Mn3CrO8 (space group #186), at T = 600 K / r2SCAN+U / phonon thermal conductivity along the a axis 9.6 W/m-K / lattice thermal conductivity along the b axis 9.6 W/m-K / c-axis lattice thermal conductivity 8.4 W/m-K
NaNbO3 (space group #33), at T = 300 K / DFT (r2SCAN) / phonon thermal conductivity along the a axis 3.1 W/m-K / lattice thermal conductivity along the b axis 3.2 W/m-K / c-axis lattice thermal conductivity 1.9 W/m-K
Cs3Cr2Br9 (space group P63/mmc), at 300 K / r2SCAN+U+rVV10 / phonon thermal conductivity along the a axis 0.50 W/m-K / lattice thermal conductivity along the b axis 0.50 W/m-K / c-axis lattice thermal conductivity 0.47 W/m-K
chalcopyrite CdSiAs2 (space group #122), at T = 600 K / DFT (r2SCAN) / phonon thermal conductivity along the a axis 3.5 W/m-K / lattice thermal conductivity along the b axis 3.5 W/m-K / c-axis lattice thermal conductivity 3.1 W/m-K